Calculated properties

cubic IrRhZnGa (#216) by vdW-DF2 -> unit-cell volume (Z = 4) 243.7 Å³
orthorhombic V₂CO (#63) by r2SCAN meta-GGA -> volume of the unit cell 146.2 Å³, number of atoms in the cell 16